At the GGA-PBEsol level, Ca1 La4 Mg5 (space group P2/m) shows a Ca–neighbour distance averaged over the 12 closest atoms of 3.434 angstrom and a Mg–neighbour distance averaged over the 12 closest atoms of 3.426 angstrom.